First-principles data

Task: estimate the r2SCAN meta-GGA result for trigonal AgRhSr6 (P-31c, no. 163).
Answer: states at the Fermi level 0.71 per eV per atom

Task: estimate the r2SCAN meta-GGA result for rhombohedral BaPtZn2 (R3m, no. 160).
Answer: states at the Fermi level 0.56 per eV per atom

Q: What does r2SCAN meta-GGA give for tetragonal BaGa2Sr (P4/mmm, no. 123)?
A: The states at the Fermi level is 0.54 per eV per atom.

Q: What does r2SCAN meta-GGA give for tetragonal Ca2Pd3RhSb4 (P-4m2, no. 115)?
A: The states at the Fermi level is 0.54 per eV per atom.

Task: estimate the r2SCAN meta-GGA result for orthorhombic AgYZn3 (Cmcm, no. 63).
Answer: states at the Fermi level 0.55 per eV per atom

Q: What does r2SCAN meta-GGA give for Sc3Pt4Zn (P4/mmm)?
A: The states at the Fermi level is 0.40 per eV per atom.

Q: What does r2SCAN+rVV10 give for trigonal BaS16Ti8 (P-3m1, no. 164)?
A: The states at the Fermi level is 0.43 per eV per atom.

Q: What does r2SCAN meta-GGA give for tetragonal Al3NiRh4 (P4/mmm, no. 123)?
A: The states at the Fermi level is 0.23 per eV per atom.

Q: What does r2SCAN meta-GGA give for monoclinic BPd6 (C2/c, no. 15)?
A: The states at the Fermi level is 0.55 per eV per atom.

Q: What does r2SCAN meta-GGA give for orthorhombic HfPt5 (Cmmm, no. 65)?
A: The states at the Fermi level is 0.64 per eV per atom.

Task: estimate the r2SCAN meta-GGA result for hexagonal AgAu3In3Pd2 (P-62m, no. 189).
Answer: states at the Fermi level 0.27 per eV per atom

Task: estimate the r2SCAN meta-GGA result for hexagonal Bi3O7Si (P6_3, no. 173).
Answer: states at the Fermi level 0.25 per eV per atom